DFT results

| Compound | Symmetry | expt. | Method | Result |
|---|---|---|---|---|
| RbLaS2 | R-3m | - | PET-OMAD-S (machine-learned potential) | lowest optical phonon at the zone centre (negative if imaginary) 68.99 cm⁻¹; mean linear thermal expansion coefficient at 300 K 21.38 10⁻⁶/K; thermal expansion coefficient across the c axis at 300 K 17.34 10⁻⁶/K; thermal expansion coefficient along the c axis at 300 K 29.45 10⁻⁶/K; mean Grüneisen parameter at 300 K 1.538; heat capacity at constant pressure at 300 K 99.16 J/(mol K) |
| α-titanium (Ti) | - | linear thermal expansion coefficient = 8.4 10⁻⁶/K (α, high purity), Grüneisen parameter = 1.18 (at normal volume (V/V0 = 1)), heat capacity = 24.8 J/(mol K) (298 K, commercially pure, grade 2), standard entropy = 30.6 J/(mol K) (298 K) | GGA-PBEsol | lowest optical phonon at the zone centre (negative if imaginary) 126.7 cm⁻¹; mean linear thermal expansion coefficient at 300 K 7.442 10⁻⁶/K; mean Grüneisen parameter at 300 K 1.104; heat capacity at constant pressure at 300 K 24.31 J/(mol K); entropy at 298.15 K 31.73 J/(mol K) |
| Heusler AlNi2Hf | Fm-3m | - | PET-OMAD-S (machine-learned potential) | lowest optical phonon at the zone centre (negative if imaginary) 116.8 cm⁻¹; mean linear thermal expansion coefficient at 300 K 11.73 10⁻⁶/K; mean Grüneisen parameter at 300 K 1.965; heat capacity at constant pressure at 300 K 95.52 J/(mol K); entropy at 298.15 K 136.04 J/(mol K) |
| silicon-II (Si) | - | Si (Fd-3m): Grüneisen parameter = 0.45 (298 K); Si (cubic, Fd-3m): heat capacity = 20 J/(mol K) (single crystal); Si (diamond structure, Fd-3m): linear thermal expansion coefficient = 2.6 10⁻⁶/K (298 K); Si (diamond, Fd-3m): linear thermal expansion coefficient = 2.49 10⁻⁶/K, linear thermal expansion coefficient = 2.59 10⁻⁶/K (300 K) | PET-OMAD-S (machine-learned potential) | lowest optical phonon at the zone centre (negative if imaginary) 139.4 cm⁻¹; mean linear thermal expansion coefficient at 300 K 11.67 10⁻⁶/K; thermal expansion coefficient across the c axis at 300 K 3.920 10⁻⁶/K; thermal expansion coefficient along the c axis at 300 K 27.16 10⁻⁶/K; mean Grüneisen parameter at 300 K 1.581; heat capacity at constant pressure at 300 K 22.63 J/(mol K) |